Task: estimate the r2SCAN result for Ca4NiCu (space group C2/c).
Answer: M_tot per f.u. 0.00 Bohr magnetons

Task: estimate the MS-B86bl result for trigonal Nb3Cr3C2N4 (space group P3m1, no. 156) (remark: another spin order may be lower).
Answer: magnetic moment per formula unit 6.75 μB